Simulation summary

Calculations on the (121) facet of tantalum cobalt boride Ta$_2$CoB$_2$ in No. 71 with r2SCAN meta-GGA yield a surface energy of 3.5 J/m2. With r²SCAN+rVV10, we obtain for PrPdSb2 in P4/nmm a shortest Pd–Sb bond length of 2.68 Å, a Sb–Sb nearest-neighbor distance of 3.16 Å and a shortest Pr–Sb bond length of 3.32 Å. With r2SCAN meta-GGA, we obtain for the sodium copper oxide NaCu$_3$O$_4$ in No. 223 a compression modulus of 173 GPa. With r2SCAN meta-GGA, we obtain for the V-Pd-Au compound VPd$_5$Au$_6$ in No. 65 an E$_{form}$ of -0.1 eV/atom.